Computed values

Within vdW-DF3-opt2, tetragonal perovskite lead(II) titanate is found to have a volume of the conventional unit cell of 63.85 Å³, a number of formula units Z of 1 and a volume per atom of 12.77 Å³.
Within r²SCAN+rVV10, rocksalt stannous telluride is found to have a volume of the conventional unit cell of 253.4 Å³, a number of formula units Z of 4 and a volume per atom of 31.67 Å³.
Within DFT-PBEsol, intermetallic Sr<sub>2</sub>AgPdNi<sub>8</sub> [#187] is found to have a unit-cell volume (Z = 1) of 180.0 Å³ and a volume per atom of 15.00 Å³.
MgGa2 [Imma] was studied in DFT-r2SCAN, where its conventional cell volume (Z = 4) equals 221.8 Å³.